DFT results

Formula  Space group  Theory  Magnitude of the Co spin magnetic moment with spin-orbit coupling, excluding 4f moments [μB]  net spin magnetic moment with spin-orbit coupling, excluding 4f moments [μB per formula unit]
Tm6CoBi2  P-62m  r2SCAN+rVV10  1.13  3.13